First-principles data

Formula, Space group, Method, Result
NiCaAs2, "P4/nmm, #129", r²SCAN, "ħω_p 4.76 eV; r.m.s. Fermi speed 5.55 ×10⁵ m/s; product of resistivity and mean free path 13.7 ×10⁻¹⁶ Ω m²; ωp,min 1.64 eV; ħω_p (max) 5.71 eV; product of resistivity and electron mean free path along the most favourable axis 9.80 ×10⁻¹⁶ Ω m²"
EuBa3I8, "I4/mmm, #139", r2SCAN+rVV10, E_form -1.99 eV/atom